First-principles data

Crystal  Space group  Method  Valence spin splitting [meV]  Valence spin splitting coefficient α [eV Å]  Conduction spin splitting [meV]  Conduction spin splitting coefficient α [eV Å]
GaRhF6  C2/m, No. 12  r2SCAN with spin–orbit coupling  0.00  0.00  0.00  0.00